Simulation summary

[OFR2] tetragonal intermetallic IrGa4Al (I4/mcm, tetragonal): volume of the unit cell (24 atoms) = 390.4 Å³, volume per atom = 16.27 Å³